First-principles data

- CaZn2O3 in R-3m: r²SCAN density 5.51 g/cm3, energy above the lowest-energy combination of other phases 211 meV/atom, crystal binding energy relative to isolated atoms 4.21 eV per atom